First-principles data

Ag3LiNa2Cl6 [C2/m] by r²SCAN -> mean atomic volume 20.9 Å^3/atom
C18H20MnN4O6S2 [P-1] by r2SCAN+rVV10 -> mean atomic volume 9.9 Å^3/atom
MgPt2La2 [C2/m] by SG4 -> mean atomic volume 23.0 Å^3/atom
InAlSc2 [Fm-3m] by HISS -> mean atomic volume 20.7 Å^3/atom